1. delafossite YCuO2 [R-3m, no. 166]: the RPA on a reaction (on r²SCAN's orbitals, with some energies from r²SCAN) (remark: from its rivals) mean discharge potential against lithium with a lower cut-off of 1.5 V from the random-phase approximation (RPA) 2.17 V